First-principles data

According to DFT (r2SCAN), Sr$_{5}$O$_{4}$ [No. 59] has a formation energy of -2.61 eV/atom.